Simulation summary

## CsKSe in No. 216
mBEEF results
cell volume: 544.3 Å³
number of atoms in the cell: 12
volume per atom: 45.36 Å³

## YMg3N3 in P63/mmc
r2SCAN meta-GGA results
volume of the unit cell (Z = 2): 186.8 Å³

## B2V in No. 166
PET-OMat-S (machine-learned potential) results
unit cell volume (hexagonal axes, 18 atoms): 150.8 Å³
volume per atom: 8.379 Å³

## Ir3Pt in R-3m
MACE-MPA-0 (machine-learned potential) results
volume of the conventional unit cell (hexagonal axes): 175.6 Å³
number of atoms in the cell: 12

## W2Ti in Cmmm
DFT (PBEsol) results
volume of the unit cell: 186.4 Å³
number of formula units Z: 4

## Al2Au2Ba2O5Sr in No. 139
r2SCAN meta-GGA results
cell volume V: 387.1 Å³
number of atoms in the cell: 24

## MnS in I4/mmm
DFT (PBEsol) results
cell volume V: 60.56 Å³
number of atoms in the cell: 4

## Hf4NiSb in No. 124
BEEF-vdW results
volume of the conventional unit cell: 244.3 Å³
number of formula units Z: 2

## Au3Mn3O8 in No. 155
DFT (PBEsol) results
unit cell volume (hexagonal axes, 42 atoms): 516.5 Å³
volume per atom: 12.30 Å³

## Ru2Ge3 in I4/mmm
MACE-MPA-0 (machine-learned potential) results
cell volume: 146.0 Å³
number of formula units Z: 2

## Al2S2Te in C2/m
r2SCAN+D3(BJ) results
cell volume V (Z = 4): 474.6 Å³
volume per atom: 23.73 Å³

## InAl3P2Sb2 in Cm
DFT (PBEsol) results
cell volume V: 409.1 Å³
number of formula units Z: 2